Computed values

| Compound | Symmetry | System | Functional | Remark | Surface energy [J m-2] |
|---|---|---|---|---|---|
| C14H20CoCuN4O12(100) surface | P-1, triclinic | O termination above H and HO | r2SCAN+rVV10 | - | 0.29 |
| Al2(HPO3)3 | P63/m | (10-11) surface, ending in H over O and AlPO | r²SCAN | - | 0.33 |
| CaMgAg | Pnma | (201) surface | r2SCAN+rVV10 | - | 0.89 |
| C2N6Si3(11-23) surface | R-3c, rhombohedral | - | r²SCAN | - | 0.19 |
| HRbS(100) surface | Cmcm, orthorhombic | 4.9 Å film | MS1 | doubtful: it includes the strain energy of another functional's geometry | 0.15 |
| H-BLaO3(001) surface | - | - | r²SCAN | - | 0.67 |
| ZrCuSn2 intermetallic | P4/nmm, tetragonal | (102)-oriented surface | r²SCAN | - | 1.19 |
| BMn3Si(11-22) surface | P-6m2, hexagonal | - | r²SCAN | - | 1.80 |
| BiSbTe4(11-20) surface | P3m1, trigonal | - | r²SCAN | - | 0.39 |
| aluminum hafnium nitride AlHf3N4 | Pm-3m, cubic | (310)-oriented surface | r²SCAN | - | 1.21 |
| luzonite-type In0.75Ga0.25As(210) surface | P-43m, cubic | - | r2SCAN+rVV10 | - | 0.92 |
| TaNi5 intermetallic | C2/m, monoclinic | (110)-oriented surface, 12.8 Å film | vdW-DF3-opt2 | doubtful: it includes the strain energy of another functional's geometry | 2.83 |
| vanadium molybdenum nitride V3MoN4 | Fmm2, orthorhombic | (101)-oriented surface | r²SCAN | - | 2.91 |
| La3Ir2 intermetallic | R-3, rhombohedral | (0001)-oriented surface | r²SCAN | - | 0.87 |
| potassium tin arsenide KSn3As3 | Pnma, orthorhombic | (102)-oriented surface | r2SCAN+rVV10 | - | 0.49 |
| HfTi6Sn4 | R-3m | (01-12) surface, ending in Sn over 2 Ti | r²SCAN | - | 1.45 |